We ran PBE on tetragonal YNi₄Zn₄Al₄ [I4/mmm] and found that its total spin moment per formula unit is 0.00 μB.

When rhombohedral VCrCl₆ [R3] is calculated with rev-vdW-DF2 (remark: another spin order may be lower), the total spin moment per formula unit is 5.00 μB.